BaZrMo2S6 [P-6] was studied in r2SCAN meta-GGA, where its ρ equals 4.37 g/cm3, its ΔE vs. competing phases equals 30 meV per atom and its cohesive energy per atom equals 5.16 eV atom⁻¹.

(CH5N)(C2N2S4) [P1] was studied in r2SCAN+D4, where its ρ equals 1.54 g/cm3.

monoclinic Ge3TeI2Br2 [C2, #5] was studied in r2SCAN+rVV10, where its ρ equals 5.00 g/cm3 and its cohesive energy per atom equals 2.88 eV atom⁻¹.

Within r2SCAN+rVV10, rhombohedral Li2MnO6H6 [R3, #146] is found to have a ρ of 2.74 g/cm3, a ΔE vs. competing phases of 45 meV per atom and a cohesive energy per atom of 4.04 eV atom⁻¹.

YbMgSc2O5 [Cmcm] was studied in DFT (PBE), where its ρ equals 5.82 g/cm3, its ΔE vs. competing phases equals 19 meV per atom, its cohesive energy per atom equals 6.19 eV atom⁻¹ and its electronic DOS g(EF) equals 0.21 per eV per atom.

tetragonal AgCsF3 [I4/mcm, #140] was studied in r2SCAN meta-GGA, where its ρ equals 5.53 g/cm3, its ΔE vs. competing phases equals -40 meV per atom and its cohesive energy per atom equals 3.32 eV atom⁻¹.

Within r2SCAN meta-GGA, orthorhombic indium monosulfide [Pnma, #62] is found to have a ρ of 4.54 g/cm3, a ΔE vs. competing phases of 5 meV per atom and a cohesive energy per atom of 3.38 eV atom⁻¹. In the lab, InS (Pnnm) shows a density of 5.18 g/cm³.

Within r2SCAN+U+rVV10, tetragonal VBi2O5 [I4mm, #107] is found to have a ρ of 8.24 g/cm3.

cubic PaO2F [Fm-3m, #225] was studied in r2SCAN meta-GGA, where its ρ equals 11.40 g/cm3 and its cohesive energy per atom equals 6.96 eV atom⁻¹.

Within r2SCAN meta-GGA, monoclinic Cr2AgLiS4 [Cm, #8] is found to have a ρ of 4.21 g/cm3, a ΔE vs. competing phases of 57 meV per atom and a cohesive energy per atom of 3.87 eV atom⁻¹.

Within r2SCAN+rVV10, cubic MoAgCs2Cl6 [Fm-3m, #225] is found to have a ρ of 4.15 g/cm3, a ΔE vs. competing phases of -11 meV per atom and a cohesive energy per atom of 3.52 eV atom⁻¹.

triclinic BGGSe [P1, #1] (non-spin-polarized) was studied in r2SCAN+rVV10, where its ρ equals 5.13 g/cm3 and its cohesive energy per atom equals 3.83 eV atom⁻¹. Experiment gives BaGa2GeSe6 (trigonal, R3) a density of 5.201 g/cm³ (calculated from lattice parameters, X-ray).

Within r2SCAN meta-GGA, cubic Mg2YLi [Fm-3m, #225] is found to have a ρ of 2.45 g/cm3, a cohesive energy per atom of 2.26 eV atom⁻¹ and an electronic DOS g(EF) of 0.64 per eV per atom.

Within r2SCAN meta-GGA, cubic Re2NaO6 [Fm-3m, #225] is found to have a ρ of 7.48 g/cm3, a ΔE vs. competing phases of 29 meV per atom, a cohesive energy per atom of 5.53 eV atom⁻¹ and an electronic DOS g(EF) of 0.25 per eV per atom.

rhombohedral indium monotelluride [R3m, #160] was studied in r2SCAN+rVV10, where its ρ equals 5.63 g/cm3, its ΔE vs. competing phases equals -41 meV per atom and its cohesive energy per atom equals 3.01 eV atom⁻¹. Experiment gives InTe (I4/mcm) a density of 6.29 g/cm³ (298 K).

Within r2SCAN meta-GGA, tetragonal YLiSiO4 [I-4, #82] is found to have a ρ of 4.09 g/cm3 and a cohesive energy per atom of 6.27 eV atom⁻¹.

monoclinic RbSb [P2_1/c, #14] was studied in r2SCAN+rVV10, where its ρ equals 4.16 g/cm3, its ΔE vs. competing phases equals -44 meV per atom and its cohesive energy per atom equals 2.38 eV atom⁻¹. Experiment gives RbSb (phase not stated) a density of 4.08 g/cm³ (X-ray).

Within r2SCAN meta-GGA, monoclinic Ni3Mg7O9 [P2/m, #10] is found to have a ρ of 4.55 g/cm3, a ΔE vs. competing phases of 71 meV per atom, a cohesive energy per atom of 5.09 eV atom⁻¹ and an electronic DOS g(EF) of 0.04 per eV per atom.

Within r2SCAN meta-GGA, orthorhombic CuCsO2 [Cmcm, #63] is found to have a ρ of 4.33 g/cm3, a ΔE vs. competing phases of -78 meV per atom and a cohesive energy per atom of 3.71 eV atom⁻¹.

Within r2SCAN meta-GGA, zirconium tin carbide MAX phase [P6_3/mmc, #194] is found to have a ρ of 7.19 g/cm3, a ΔE vs. competing phases of -17 meV per atom, a cohesive energy per atom of 6.44 eV atom⁻¹ and an electronic DOS g(EF) of 0.39 per eV per atom. Experiment gives it a density of 7.16 g/cm³ (211 MAX phase, theoretical density from lattice parameters).

monoclinic TcTiPb2O6 [C2/m, #12] was studied in r2SCAN meta-GGA, where its ρ equals 8.78 g/cm3, its ΔE vs. competing phases equals 11 meV per atom and its cohesive energy per atom equals 5.37 eV atom⁻¹.

Within r2SCAN meta-GGA, rhombohedral NaAsP2Se3S3 [R3, #146] is found to have a ρ of 3.27 g/cm3, a ΔE vs. competing phases of 8 meV per atom and a cohesive energy per atom of 3.12 eV atom⁻¹.

monoclinic vanadium pentoxide [P2_1/m, #11] was studied in r2SCAN+rVV10, where its ρ equals 3.55 g/cm3, its ΔE vs. competing phases equals 24 meV per atom and its cohesive energy per atom equals 5.92 eV atom⁻¹. When V2O5 (Pmmn) is measured, the density is 3.36 g/cm³ (293 K). When V2O5 (orthorhombic, Pmmn) is measured, the cohesive energy is 3802 kJ/mol (atomization energy at 0 K).

Zr4N3S [P63/mmc] was studied in r2SCAN meta-GGA, where its ρ equals 6.79 g/cm3, its cohesive energy per atom equals 6.88 eV atom⁻¹ and its electronic DOS g(EF) equals 0.31 per eV per atom.

tetragonal Pt5Zr2Sc2Li2 [I4/mmm, #139] was studied in r2SCAN meta-GGA, where its ρ equals 11.01 g/cm3, its ΔE vs. competing phases equals 57 meV per atom, its cohesive energy per atom equals 5.65 eV atom⁻¹ and its electronic DOS g(EF) equals 0.50 per eV per atom.

orthorhombic VNbBC [Cmcm, #63] was studied in r2SCAN meta-GGA, where its ρ equals 6.74 g/cm3, its ΔE vs. competing phases equals 28 meV per atom, its cohesive energy per atom equals 6.98 eV atom⁻¹ and its electronic DOS g(EF) equals 0.45 per eV per atom.

monoclinic PdIBr [P2_1/c, #14] was studied in rev-vdW-DF2, where its ρ equals 6.05 g/cm3.

orthorhombic AgMgYb [Pnma, #62] was studied in DFT (PBE), where its ρ equals 6.90 g/cm3, its ΔE vs. competing phases equals -51 meV per atom, its cohesive energy per atom equals 2.20 eV atom⁻¹ and its electronic DOS g(EF) equals 0.80 per eV per atom.

Within r2SCAN+rVV10, K2CaSc2S5 [P21/m] is found to have a ρ of 2.67 g/cm3 and a cohesive energy per atom of 4.90 eV atom⁻¹.

cubic IrMnK2O6 [Fm-3m, #225] was studied in r2SCAN meta-GGA, where its ρ equals 6.18 g/cm3, its cohesive energy per atom equals 4.31 eV atom⁻¹ and its electronic DOS g(EF) equals 0.27 per eV per atom.

Within r2SCAN meta-GGA, cubic PaLiF6 [Fm-3m, #225] is found to have a ρ of 4.19 g/cm3, a ΔE vs. competing phases of 15 meV per atom and a cohesive energy per atom of 5.48 eV atom⁻¹.

Rb4HfS4 [I-42m] was studied in r2SCAN+rVV10, where its ρ equals 2.81 g/cm3 and its cohesive energy per atom equals 3.95 eV atom⁻¹.